Formula & Symmetry & System & Functional & Work function [eV] \\
\hline
orthorhombic TaNiAs (110) & Pnma, orthorhombic & spin-paired calculation & DFT (r2SCAN) & 4.83 \\
monoclinic Hf5C4N (100) & C2/m, monoclinic & 18.7 Å thick & HISS & 4.19 \\
trigonal WFeP8 (0001) & P-31c, trigonal & top layer Fe, then P & DFT (r2SCAN) & 4.09 \\
La3Rh2In3 & P-62m & (10-10) surface, 6.6 Å film & DFT (PBEsol) & 3.13 \\
FeB-type YNi (001) & - & top layer YNi, then YNi & DFT (r2SCAN) & 3.01 \\